We ran r2SCAN+rVV10 on C<sub>10</sub>H<sub>18</sub>CaO<sub>5</sub> in P-1 and found that its mean Bader basin volume (Ca) is 12.0 Å³, its mean Bader basin volume (H) is 6.4 Å³, its mean Bader basin volume (C) is 7.5 Å³ and its mean Bader basin volume (O) is 16.5 Å³.
When Zn2Sn2As3P in C2 is calculated with r2SCAN+rVV10 and r2SCAN, the largest longitudinal e is 0.08 C/m², the largest longitudinal d is 0.7 pC/N, the largest shear d is 1.0 pC/N, the size of hydrostatic d is 0.5 pC/N, the largest longitudinal g is 5.0 mV m/N and the largest thickness coupling k2 is 0.0 %.
When Rb<sub>2</sub>TcBr<sub>2</sub>Cl<sub>4</sub> in I4/mmm is calculated with r2SCAN+rVV10, the volume is 28.3 Å³/atom.
We ran DFT (PBEsol) on AgAuAl<sub>2</sub> in P-1 (periodic 2/2 multilayer) and found that its formation energy is -0.26 eV/atom.
We ran r2SCAN meta-GGA on IrSbTe in P2<sub>1</sub>3 (T = 300 K) and found that its cubic forces at classical thermal displacements percent of harmonic is 12, its four phonon percent of heat carrying phonons scattering is 4 and its tunnelling percent of conductivity is 0.00.
We ran r2SCAN with HSE06 band edges on Al<sub>Zn</sub> in Zn<sub>3</sub>SeS<sub>2</sub> in Cc (at (0, 0.08, 0) on Wyckoff site 4a, growth optimized to form this defect) and found that its formation energy with Fermi level in mid gap is -0.21 eV.
When Ba<sub>3</sub>WN<sub>4</sub> in Pbca is calculated with r2SCAN meta-GGA, the energy above hull is 0.0 meV/atom, the cohesive energy is 5.29 eV/atom, the density is 6.24 g/cm³ and the formation energy with spin-orbit coupling is -1.134 eV/atom.
When Sr<sub>3</sub>CaCu<sub>4</sub>O<sub>8</sub> in Pmmm is calculated with r2SCAN meta-GGA, the gap slope with pressure is 0.1 meV/GPa, the calculated gap slope with log volume is -0.01 eV, the log moment slope with log volume is 0.19 and the hydrostatic bulk modulus is 120 GPa.
When a film of crystalline Cd<sub>3</sub>Pd on amorphous HfO<sub>2</sub> is calculated with r2SCAN with HSE06 band edges (remark: a learned potential made the glass; doubtful), the hole barrier is 3.997 eV.
We ran r2SCAN meta-GGA on TaCoB in Pmmn and found that its net magnetic moment is 0.00 μB/atom.
We ran r2SCAN meta-GGA on Ta2Ni3Si in R-3m and found that its width of hyperbolic range is 0.00 eV and its mean interband ε2 from 800 to 2500 nm is 43.
When V<sub>O</sub> (q = 0) (next to 1 Mn and 1 W) in Ba<sub>3</sub>Mn<sub>2</sub>WO<sub>9</sub> in P-3m1 (calculated in a cell of 30 atoms) is calculated with r2SCAN+rVV10 (remark: doubtful: the moment doesn't fit the electron count, so bands are partly filled on this k-mesh), the net spin moment of the cell is 16.24 μB and the largest spin moment on one atom is 3.724 μB.
When TaNb2Mo2 in Cmcm is calculated with r2SCAN meta-GGA, the field gradient Vzz (Ta) is 3.14 ×10²¹ V/m², the field gradient's asymmetry (Ta) is 0.99, the quadrupole coupling size (Ta) is 241 MHz and the highest NQR line (Ta) is 46.1 MHz.
When In<sub>3</sub>AsTeSe<sub>2</sub> in Cm is calculated with r2SCAN+rVV10, the nearest neighbours (In–Se) is 2.53 Å, the nearest neighbours (In–As) is 2.61 Å and the nearest neighbours (In–Te) is 2.80 Å.
When LiGa(CO3)2 in R-3 is calculated with r2SCAN meta-GGA, the field gradient Vzz (Li) is -0.079 ×10²¹ V/m², the field gradient's asymmetry (Li) is 0.00, the quadrupole coupling size (Li) is 0.076 MHz, the highest NQR line (Li) is 0.038 MHz, the field gradient Vzz (Ga) is -0.40 ×10²¹ V/m² and the field gradient's asymmetry (Ga) is 0.00.
When V<sub>Se</sub> in 2H-WSe<sub>2</sub> (at the chemical potential limit most favorable to the defect) is calculated with r2SCAN+rVV10 with HSE06 band edges, the formation energy with Fermi level at valence band top (charge 0) is 2.16 eV, the formation energy with Fermi level at valence band top (charge -1) is 3.32 eV and the formation energy with Fermi level at valence band top (charge -2) is 5.01 eV.
We ran r2SCAN+rVV10 on the (100) surface plane of Ag<sub>2</sub>HgSnSe<sub>4</sub> in Pmn2<sub>1</sub> (outermost layer Ag (out of AgSe), subsurface Se (out of AgSe) and HgSnSe<sub>2</sub>) and found that its tensile surface stress averaged over directions is 0.4 N/m.
We ran r2SCAN meta-GGA on SrCaMg<sub>4</sub>Al<sub>4</sub>N<sub>8</sub> in P1 and found that its hole mass (harmonic mean over directions) is 1.180 m_e, its median energy of the optical transitions is 7.587 eV and its energy of mixing from CaMg2Al2N4 and SrMg2Al2N4 in the Cm structure is 2.510 meV/atom.
When ScP<sub>2</sub>O<sub>7</sub> in P2<sub>1</sub> is calculated with r2SCAN meta-GGA, the calculated band gap is 0.12 eV.
We ran rSCAN on Cs2NaScCl6 double perovskite in Fm-3m (-1% biaxial strain in the (001) plane) and found that its volume is 28.2 Å³/atom.
We ran r2SCAN+rVV10 with HSE06 band edges on I41/amd TiO2(101) on Cmcm NaAlF4(010) and found that its valence offset (film less substrate) is 1.36 eV and its conduction offset (film less substrate) is -4.34 eV.
When RbInBr<sub>6</sub> in P1 is calculated with r2SCAN+rVV10, the electron density of states mass is 6.3 m_e, the effective density of conduction states at 300 K is 4e+20 per cm³, the distance to the next conduction band is 0.98 eV, the hole mass is 2.9 m_e, the hole density of states mass is 5.8 m_e and the effective density of valence states at 300 K is 3.5e+20 per cm³.
When BaAl<sub>2</sub>Te<sub>2</sub>Se<sub>2</sub> in Cccm (T = 300 K) is calculated with r2SCAN+rVV10, the lattice thermal conductivity is 1.5 W/(m K), the isotopically pure lattice thermal conductivity is 1.5 W/(m K), the lattice thermal conductivity in 100 nm grains is 1.1 W/(m K), the lattice thermal diffusivity is 1.3 mm²/s, the isochoric heat capacity is 1.20 MJ/(m³ K) and the heat capacity weighted anharmonic linewidth percent of frequency is 1.8.
When Rb<sub>2</sub>AlF<sub>5</sub> in P4/mmm is calculated with r2SCAN meta-GGA, the electron mass (in the ab plane) is 0.61 m_e and the electron mass (along c) is 0.72 m_e.
When monoclinic Cl4 K2 Na1 Rb1 in P2/m, #10 is calculated with r2SCAN meta-GGA, the density is 2.246 g/cm³, the mean distance to the nearest neighbour is 3.055 Å, the lattice constant a is 7.614 Å, the lattice constant b is 4.405 Å, the lattice constant c is 7.670 Å and the β of the conventional cell is 109.3 °.
We ran r2SCAN meta-GGA on Sc<sub>4</sub>PS<sub>3</sub> in Pm-3m and found that its shear modulus is 67.1 GPa, its Young's modulus is 166 GPa, its Poisson ratio is 0.24, its density is 3.56 g/cm³, its hydrostatic bulk modulus is 107 GPa and its universal anisotropy index is 0.86.
We ran r2SCAN meta-GGA on DyIrSi in Pnma and found that its mean phonon frequency (Dy) is 116 cm-1, its mean phonon frequency (Ir) is 110 cm-1 and its mean phonon frequency (Si) is 306 cm-1.
When n-type carriers in BaNiN<sub>3</sub> in C2/m is calculated with r2SCAN with spin–orbit coupling (remark: The undoped crystal's own electrons and holes change the coefficient by 10 μV/K or more up to 10¹⁹ per cm³ at 600 K and up to 10²⁰ at 900 K, and the second set's often at heavier doping and lower temperature too. Those values hang on the gap, and on giving electrons and holes the same relaxation time. r2SCAN usually makes a gap too narrow. HSE06 gives these bands a gap of 1.66 eV; The electrons are so heavy that they may hop rather than move in bands, which the calculation assumes), the highest power factor over relaxation time (300 K) is 7.9 ×10¹⁰ W/(m K² s), the highest power factor over relaxation time (600 K) is 9.0 ×10¹⁰ W/(m K² s) and the highest power factor over relaxation time (900 K) is 8.1 ×10¹⁰ W/(m K² s).
We ran r2SCAN+rVV10 with HSE06 band edges on the TiGa<sub>3</sub>(001) (I4/mmm)/KZnF<sub>3</sub>(100) (Pm-3m) interface (remark: this method failed a lab check: a barrier's change between two metals on one substrate) and found that its electron barrier is 2.02 eV and its hole barrier is 4.35 eV.
When CdPb<sub>2</sub>SSe<sub>2</sub> in Cmc2<sub>1</sub> is calculated with r2SCAN meta-GGA, the mean electronic relative permittivity is 10.77 and the long-wavelength refractive index (mean over directions) is 3.282.
When CaNi4Sn in F-43m is calculated with r2SCAN meta-GGA, the states at the Fermi level is 0.81 per eV per atom.
We ran r2SCAN+rVV10 on HgBr<sub>2</sub> in P-3m1 and found that its layer thickness between outermost nuclei is 3.20 Å, its layer strain when freed is -0.2 %, its layer spacing in the crystal is 6.24 Å and its shortest contact between layers is 3.84 Å.